Calculated properties

Q: What does r²SCAN give for orthorhombic ordered Ta₁.₅Nb₁.₅Ir [Pmm2]?
A: The density of states at the Fermi energy is 0.41 per eV per atom.

Q: What does r²SCAN give for Ca2Ru2SnSi [P4mm]?
A: The density of states at the Fermi energy is 0.34 per eV per atom.

Task: estimate the r²SCAN result for Zn7Ga12Al [R-3].
Answer: density of states at the Fermi energy 0.34 per eV per atom

Q: What does r²SCAN+rVV10 give for monoclinic Cu₅Al₂Te₇ [C2]?
A: The density of states at the Fermi energy is 0.52 per eV per atom.

Task: estimate the r²SCAN result for hexagonal GdCdGa [P6̄2m].
Answer: density of states at the Fermi energy 0.12 per eV per atom

Q: What does r²SCAN give for hexagonal Sc₃Ir₃Ge₂Si [P6̄2m]?
A: The density of states at the Fermi energy is 0.25 per eV per atom.

Task: estimate the r²SCAN result for CaLa3Ge2 [Pmc21].
Answer: density of states at the Fermi energy 0.46 per eV per atom

Q: What does r²SCAN give for hexagonal Ba₂Zn₂SnSi [P6̄m2]?
A: The density of states at the Fermi energy is 0.22 per eV per atom.

Task: estimate the r²SCAN+U result for Ca2MnVO6 [P-1].
Answer: density of states at the Fermi energy 0.016 per eV per atom

Task: estimate the r²SCAN result for Ti2RuPt [P4/mmm].
Answer: density of states at the Fermi energy 1.02 per eV per atom

Task: estimate the r²SCAN result for monoclinic Pd₂PtAg₆ [C2/m].
Answer: density of states at the Fermi energy 0.25 per eV per atom

Task: estimate the r²SCAN result for tetragonal Ba₂Au₃Ga₄Si [P4̄m2].
Answer: density of states at the Fermi energy 0.51 per eV per atom

Task: estimate the r²SCAN result for Ba2Ir2Si2B [C2/m].
Answer: density of states at the Fermi energy 0.33 per eV per atom

Q: What does r²SCAN give for Ni4AuGa3 [P4/mmm]?
A: The density of states at the Fermi energy is 0.54 per eV per atom.

Task: estimate the r²SCAN result for orthorhombic CaLa₂Cu₂Zn₂Si₄ [Immm].
Answer: density of states at the Fermi energy 0.36 per eV per atom

Q: What does r²SCAN give for rhombohedral CrMn₄Co₁₀Si₅ [R3̄m]?
A: The density of states at the Fermi energy is 0.27 per eV per atom.